rhombohedral GdKSeS [R3m] by r2SCAN+rVV10 -> CBM effective mass 0.70 m₀
CaUO3 [Pmma] by r2SCAN+U -> CBM effective mass 0.99 m₀
monoclinic K5RbBr6 [C2/m] by r2SCAN+rVV10 -> CBM effective mass 0.39 m₀
In4Se3S [R3m] by MS1 -> CBM effective mass 0.13 m₀
rhombohedral InB4NP4 [R3m] by DFT-LDA -> CBM effective mass 0.37 m₀
rhombohedral Ni5NbP6O24 [R3] by r2SCAN+U -> CBM effective mass 12.00 m₀
cubic GaTlFr2Cl6 [Fm-3m] by r2SCAN+rVV10 -> CBM effective mass 0.40 m₀
trigonal MgNaSbCl6 [P-31c] by r2SCAN+rVV10 -> CBM effective mass 1.60 m₀